First-principles data

compound & symmetry & functional & result \\
\hline
cubic SbK$_{3}$ & Fm-3m & SevenNet-l3i5 (machine-learned potential) & unit cell volume 632.0 Å³; number of formula units Z 4 \\
TaNiPt$_{2}$ & P2$_{1}$ & r2SCAN & unit cell volume (Z = 4) 232.3 Å³ \\
Pd$_{3}$AgCu$_{2}$Sn$_{2}$ & Pm & TPSS & unit cell volume 126.2 Å³; number of formula units Z 1 \\
RbCaSbBr$_{6}$ & P312 & HSE06 & unit cell volume 363.4 Å³; number of formula units Z 1; volume per atom 40.38 Å³ \\
YPSe$_{2}$S$_{2}$ & P-1 & r2SCAN+rVV10 & unit cell volume 310.2 Å³; number of formula units Z 2 \\
SrNbIr2Al & I-4m2 & PET-MAD-S 1.6 (machine-learned potential) & unit cell volume 202.4 Å³; number of formula units Z 2 \\
TaNb$_{2}$VC$_{2}$ & Cm & PET-OMAD-S (machine-learned potential) & unit cell volume 156.1 Å³; number of atoms in the cell 12; volume per atom 13.01 Å³ \\
Al$_{8}$P$_{7}$Sb & R3m & LDA & unit cell volume (hexagonal axes, 48 atoms) 1004 Å³; volume per atom 20.91 Å³ \\
CoCl2 & P-3m1 & LDA+U & unit cell volume (3 atoms) 57.48 Å³ \\
colquiriite LiCaAlF$_{6}$ & - & SCAN & unit cell volume (18 atoms) 205.7 Å³; volume per atom 11.43 Å³ \\
CoPtPdNi & P2/m & MACE-MPA-0 (machine-learned potential) & unit cell volume 54.35 Å³; number of atoms in the cell 4 \\
TcSi$_{2}$ & I4/mmm & r2SCAN & unit cell volume 77.40 Å³; number of atoms in the cell 6 \\
CsKCl2 & Cmcm & PBEsol & unit cell volume 554.0 Å³; number of formula units Z 4; volume per atom 34.63 Å³ \\
Ga$_{2}$SnTe & R3m & r2SCAN+rVV10 & unit cell volume (hexagonal axes) 356.8 Å³; number of formula units Z 3 \\
orthorhombic ZnGeN2 & Pna21 & MACE-MPA-0 (machine-learned potential) & unit cell volume (16 atoms) 189.5 Å³ \\
Sr$_{2}$CaH$_{6}$ & P-3m1 & HSE06+D3 & unit cell volume (9 atoms) 133.5 Å³ \\